Computed values

compound; symmetry; functional; net magnetization [μB per atom]
tetragonal Cu2PbS2; I4/mmm, No. 139; DFT (r2SCAN); 0.00